Simulation summary

Compound & Space group & Method & Magnetic moment per formula unit [μB] \\
\hline
Sr2RuNbO6 & P4/mmm & PBE & 1.15 \\